{"compound": "eta-Zr3Zn3O", "method": "r²SCAN, harmonic", "highest frequency in the r²SCAN phonon dispersion [1/cm]": 445, "r2SCAN minimum phonon frequency ω_min over cell-doubling modes (< 0 if imaginary) [1/cm]": 61, "r2SCAN ratio of the top to the bottom of the first phonon gap (1 if gapless)": 1.73, "harmonic ρc_v(298 K) from r2SCAN [MJ/(m³·K)]": 2.423}